{"formula": "Sc4GeSe3", "sg": "P2/c", "xc": "r²SCAN", "net moment [μB per formula unit]": 0.00}
{"formula": "Fe3Co2Ni", "sg": "Cmmm", "xc": "WC", "remark": "another spin order may be lower", "net moment per formula unit [μB]": 12.55}
{"formula": "NpNi2Si2", "sg": "I4/mmm", "xc": "HISS", "total spin moment [μB/formula unit]": 0.00}
{"formula": "CaLaSe₂", "sg": "R3̄m", "xc": "r²SCAN", "net moment [μB per formula unit]": 0.00}